Simulation summary

At the DFT (r2SCAN) level, Ba3CoON2 in P4/mmm shows a distance to the convex hull of 24 meV/atom, an E_coh per atom of 4.51 eV/atom and a density of 5.61 g/cc.
At the r2SCAN+rVV10 shifted to the HSE06 gap level, Be1 Rb1 Sc1 Se3 in P21/m, No. 11 shows a calculated absorption onset energy minus bandgap of 0.43 eV, an energy at which direct absorption first reaches 10 per micrometre of 3.04 eV, a linear absorption coefficient (direct transitions, 589 nm) of 0.00 per μm and an ideal solar cell efficiency for a 0.5 μm thick absorber with direct absorption only of 4.5 %.
According to CHGNet 0.3.0 (machine-learned potential), As1 Cu1 Mn1 in P4/nmm, No. 129 (biaxially strained by -3% in the (001) plane) (remark: not the ground state) has a strain energy Es of 7.584 meV/atom and an average in-plane normal stress (+ tensile, − compressive) of -2.352 GPa.
According to r2SCAN+rVV10 with HSE06 band edges, a Te vacancy in Ag2 Sn1 Te4 Zn1 in I-4, No. 82 (growth conditions most conducive to defect formation) (remark: further charges may be stable) has a defect formation energy ΔHD,q (q = 0, EF = EV) of 1.65 eV.
At the HSE06 + spin-orbit coupling level, holes in BaSrZnP2 in Cmc21 shows a thermoelectric power at 600 K and a carrier density of 1e+18 cm⁻³ of 574 μV/K, a thermoelectric power at 600 K and a carrier density of 1e+19 cm⁻³ of 380 μV/K, a thermoelectric power at 600 K and a carrier density of 1e+20 cm⁻³ of 213 μV/K and a thermoelectric power at 600 K and a carrier density of 1e+21 cm⁻³ of 84 μV/K.
At the rVV10 level, Sn2ZrF8 in C2/m (remark: doubtful) shows an average electron effective mass of 1.20 mₑ.
At the r2SCAN+D4 level, Mg5 O2 Te3 in I-4m2, No. 119 shows an atomic volume of 22.3 Å^3/atom.
At the DFT (r2SCAN) level, Cr1 Fe2 Ir1 in I4/mmm, No. 139 shows an elastic constant C11 of 222 GPa, an elastic constant C12 of 138 GPa, an elastic constant C13 of 154 GPa, an elastic constant C33 of 257 GPa, an elastic constant C44 of 120 GPa and an elastic constant C66 of 127 GPa.
According to r2SCAN + spin-orbit coupling, positive charge carriers (holes) in Ba3 S6 Sc1 Y1 in R-3c, No. 167 has a thermoelectric power at 600 K and a carrier density of 1e+18 cm⁻³ of 775 μV/K, a thermoelectric power at 600 K and a carrier density of 1e+19 cm⁻³ of 576 μV/K, a thermoelectric power at 600 K and a carrier density of 1e+20 cm⁻³ of 380 μV/K and a thermoelectric power at 600 K and a carrier density of 1e+21 cm⁻³ of 192 μV/K.
According to DFT (r2SCAN), Pd12 Sn3 Zr1 in P4/mmm, No. 123 has an imaginary dielectric function ε2 (interband only) at 0.5 eV of 38, an imaginary dielectric function ε2 (interband only) at 0.75 eV of 46, an imaginary dielectric function ε2 (interband only) at 1 eV of 38, an imaginary dielectric function ε2 (interband only) at 1.25 eV of 43, an imaginary dielectric function ε2 (interband only) at 1.5 eV of 44 and an imaginary dielectric function ε2 (interband only) at 2 eV of 33.
According to r2SCAN+rVV10 and r2SCAN, MoO3 in Pc has a centre of the most intense infrared absorption band of 684 cm^-1, an integrated intensity of the strongest infrared absorption band of 2295 km/mol, a sum of infrared (IR) band intensities of 7654 km/mol and a highest polar longitudinal optical phonon frequency of 1019 cm^-1.
At the SevenNet-0+D3(BJ) (machine-learned potential) level, Cd2 Cs2 S1 Se2 in C2/m, No. 12 (biaxially strained by -1% in the (100) plane) shows an atomic volume of 33.0 Å^3/atom.
According to DFT (r2SCAN), RbH2PO4·H2O in P21/c has an ion-clamped dielectric constant of 2.23, a phonon contribution to the static permittivity of 3.42, an index of refraction of 1.49, a birefringence Δn of 0.022, a below-bandgap Fresnel reflectance of 0.039 and an electronic contribution to the polarizability of 8.85 Å³ per formula unit.
At the DFT (r2SCAN) level, Al1 La1 Ni3 Zn1 in P2/m, No. 10 shows a hyperbolic bandwidth of 0.00 eV and an average imaginary part of the interband relative permittivity (800–2500 nm) of 38.
At the DFT-PBEsol level, Nb1 Si4 Ti1 in C2/m, No. 12 (biaxially strained by +1.5% in the (001) plane) shows a DOS near EF (about ±0.4 eV) of 0.433 states/eV per atom, a strain energy Es of 4.735 meV/atom and an average in-plane normal stress (+ tensile, − compressive) of 3.562 GPa.
According to r2SCAN with HSE06 band edges, O-site N in ordered Ga1.5Al0.5O3 in R-3, No. 148 (18f site at (0.0, 0.3, 0.38), most favorable growth conditions for the defect) (remark: further charges may be stable) has a ΔHf (EF = E_VBM + Eg/2) of 2.51 eV.
At the DFT (r2SCAN) level, Mg23 Se1 Y6 in Fm-3m, No. 225 shows an elastic constant C11 of 62.4 GPa, an elastic constant C12 of 36.9 GPa and an elastic constant C44 of 37.3 GPa.
At the rVV10 level, Hf2 S4 Se2 Sn1 in Cm, No. 8 shows a lowest Γ-point phonon frequency excluding acoustic modes (imaginary reported as negative) of 43.28 cm^-1.
At the r2SCAN+rVV10 level, Ta2 Te3 in C2/m, No. 12 shows a Ta-projected ⟨ωph⟩ of 124 cm^-1 and a Te-projected ⟨ωph⟩ of 128 cm^-1.
According to DFT (r2SCAN), Rh1 V4 W3 in Pmmm, No. 47 has a N(EF) of 0.63 per eV per atom.
According to r2SCAN+rVV10, Sn(100) grown on ScPt3(100), fit 3 has a work of interfacial separation of 3.21 J m⁻², a shortest interatomic distance across the interface of 2.66 Å and a contact potential difference of -1.05 eV.
At the DFT (r2SCAN) level, Cr1 Rh6 Zn1 in P4/mmm, No. 123 shows an E_f of -0.15 eV/atom.
At the DFT (r2SCAN) level, Pt1 Ru5 Ta6 in Immm, No. 71 shows a R at λ = 450 nm of 57 %, a R at λ = 550 nm of 54 %, a R at λ = 633 nm of 52 % and a R at λ = 650 nm of 52 %.
At the MACE-MPA-0 (machine-learned potential) level, Ni2 Sc1 Zr1 in P4/mmm, No. 123 shows a lowest Γ-point phonon frequency excluding acoustic modes (imaginary reported as negative) of 92.65 cm^-1.
At the r2SCAN+rVV10 with HSE06 band edges level, As-site Mo in As1 In1 S4 in I-4, No. 82 shows a luminescence band width at 300 K for capture of an electron by the defect with charge +1 of 0.31 eV.
At the hybrid DFT (HSE06) level, Cu7Sn3 in C2/m (+3% uniaxial strain along [001]) shows a calculated Eg of 0.00 eV.
According to r2SCAN+rVV10, amorphous Si15As6Se79 (remark: a learned potential made the glass; its conductivities tend to be high) has a Cahill-Pohl minimum thermal conductivity at 300 K of 0.24 W m-1 K-1, a Cahill–Pohl κ_min in the high-temperature limit of 0.24 W m-1 K-1, a longitudinal sound speed cL of 2.07 km s⁻¹ and a vT of 1.11 km s⁻¹.
At the r2SCAN with HSE06's shift level, amorphous 46.8Ta2O5–38.7HfO2–14.5Nb2O5 (mol%) (remark: a learned potential made the glass) shows a calculated Tauc-plot optical bandgap of 4.639 eV and a real part of the refractive index at 633 nm of 2.103.
According to DFT (r2SCAN), Rh1 Ti3 Zr2 in R-3m, No. 166 has a hyperbolic bandwidth of 0.00 eV and an average imaginary part of the interband relative permittivity (800–2500 nm) of 48.
At the DFT-PBEsol level, In-site Ga in Ag5 In1 in R32, No. 155 (substituted fraction x = 1/4) shows a DOS near EF (about ±0.4 eV) of 0.265 states/eV per atom.
According to DFT (r2SCAN), Nb2CAs MAX phase has an E_f of -0.75 eV/atom.
According to DFT (r2SCAN), the (010) surface of Cs2TlSb in P21/m (4.7 Å film) has a surface ionisation energy of 2.81 eV.